Computed values

Cu2Ni2AsP in No. 99 by PET-OMat-S (machine-learned potential) => arithmetic mean of the Voigt and Reuss shear moduli 17.99 GPa, modulus of elasticity (Hill average) 51.65 GPa, C11 175.6 GPa, C12 95.74 GPa, C13 110.5 GPa, C33 246.5 GPa
Ag2Cu7 in No. 12 by MACE-MPA-0 (machine-learned potential) => arithmetic mean of the Voigt and Reuss shear moduli 33.81 GPa, modulus of elasticity (Hill average) 92.28 GPa, Voigt-Reuss-Hill Poisson ratio ν_VRH 0.364, aggregate compressional wave velocity VP 4.181 km/s, transverse wave speed cT in a polycrystalline solid 1.930 km/s, Debye temperature (elastic) 272.4 K
SrGa2P2 in No. 194 by PET-OMat-S (machine-learned potential) => arithmetic mean of the Voigt and Reuss shear moduli 44.88 GPa, modulus of elasticity (Hill average) 107.8 GPa, C11 121.6 GPa, C12 31.18 GPa, C13 29.59 GPa, C33 116.3 GPa
Ta2Co in No. 140 by EAM (force field) => arithmetic mean of the Voigt and Reuss shear moduli 49.20 GPa, modulus of elasticity (Hill average) 134.0 GPa, C11 229.4 GPa, C12 178.8 GPa, C13 119.6 GPa, C33 189.7 GPa